DFT results

| Formula | Symmetry | Method | Result |
|---|---|---|---|
| Ag1 F3 Li2 | No. 164 | WC | cell volume (6 atoms) 60.43 Å³ |
| Cu1 Fe4 Hf5 | No. 123 | HSE | unit cell volume 157.1 Å³; number of atoms in the cell 10; volume per atom 15.71 Å³ |
| Ba2 Cs3 O6 Pu1 | No. 12 | r²SCAN | unit-cell volume 521.0 Å³; number of atoms in the cell 24; volume per atom 21.71 Å³ |
| Ag1 Be1 Cu1 Ge1 Se4 | No. 82 | BLYP | cell volume (16 atoms) 382.1 Å³ |